Calculated properties

Compound, Space group, System, Theory, Result
B6As, "R-3m, no. 166", oxygen substitutional on arsenic, r2SCAN with HSE06 band edges, 300 K emission peak width (FWHM) for capture of a VBM hole by the -1 charge state 0.36 eV
Rh2Sb, "Pnma, no. 62", -, PBEsol+SOC, resistivity at 300 K with current parallel to a 88 micro-ohm cm; electrical resistivity along the b axis at 300 K 79 micro-ohm cm; ρc(300 K) 50 micro-ohm cm
Pb4BaSe5(010), "Immm, no. 71", d_slab = 6.2 Å, HSE06 hybrid DFT, computed Eg 1.82 eV
HfS3, "Cmcm, no. 63", "arsenic substitutional on sulfur, Wyckoff site 8g, x = 0.2, y = 0.91, z = 0.25", r2SCAN+rVV10 with HSE06 band edges, 300 K emission peak width (FWHM) for capture of a VBM hole by the -1 charge state 0.28 eV
Sc4Hf3NbN8, R-3m, -, r2SCAN meta-GGA, abs(CQ) for Nb 6.30 MHz; highest NQR transition frequency for Nb 1.05 MHz
Er3O2F5, "Pnma, no. 62", -, r2SCAN shifted to the HSE06 gap, long-wavelength refractive index 1.68; clamped-ion dielectric permittivity ε(∞) 2.83; n(589 nm) 1.70; long-wavelength birefringence 0.027; birefringence at a wavelength of 589 nm 0.029; Abbe coefficient 75
Sn2Ga3AuCa3, "P-62m, no. 189", -, r2SCAN meta-GGA, λ at the reflectance dip 420 nm; R at the reflectance dip 54 %
Be2AmSi2O7, Pmn21, -, r2SCAN meta-GGA, Be–O nearest-neighbor distance 1.60 Å; Si–O nearest-neighbor distance 1.61 Å; Am–O nearest-neighbor distance 2.63 Å